Calculated properties

Zr₂CaTeO₈ [Cmmm], vacant O site (Va_O), atomic position 4i: 0, 0.32, 0; DD-RSH-CAM (remark: further charges may be stable); transition level above valence band (+2/0) 4.10 eV; transition level below conduction band (+2/0) 1.36 eV
monoclinic zirconium dioxide, Ti–O complex (Ti_Zr–Oᵢ); PBE0; transition level above valence band (+2/+1) 1.41 eV; transition level above valence band (+1/0) 1.66 eV; transition level above valence band (0/-2) 2.74 eV
CeHf3O8 [P-1], Y on Ce's site; hybrid DFT (HSE06); transition level above valence band (+1/0) 0.44 eV; transition level below conduction band (+1/0) 3.48 eV; transition level above valence band (0/-1) 0.81 eV; transition level below conduction band (0/-1) 3.11 eV
MgSrSbF [P4/nmm], vacant Sb site (Va_Sb); r²SCAN with HSE06 band edges; transition level above valence band (+2/+1) 0.21 eV; transition level below conduction band (+2/+1) 1.48 eV; transition level above valence band (+1/0) 1.46 eV; transition level below conduction band (+1/0) 0.23 eV
corundum (aluminum oxide), C–N complex (C_Al–N_O); PBE0 (remark: C_Al–N_O(-4) has rearranged away from the named sites; C_Al–N_O(-4) may not be converged; the host may rearrange around C_Al–N_O(-4)); transition level above valence band (-3/-4) 7.69 eV
Na3NdSc2Te6 [C2/m], Mg on Sc's site; r²SCAN+rVV10 with HSE06 band edges (remark: 4f levels left out); transition level above valence band (0/-1) 0.02 eV; transition level below conduction band (0/-1) 1.49 eV
cesium nitrite (CsNO₂) [P3₁21], Cl dopant on an O site (Cl_O); DD-RSH-CAM; transition level above valence band (+1/0) 2.06 eV; transition level below conduction band (+1/0) 5.64 eV
monoclinic barium disilicate, N dopant on an O site (N_O), 8f site, fractional coordinates 0.24, 0.44, 0.78; r²SCAN with HSE06 band edges; transition level above valence band (+1/0) 0.87 eV; transition level below conduction band (+1/0) 5.70 eV; transition level above valence band (0/-1) 2.64 eV; transition level below conduction band (0/-1) 3.93 eV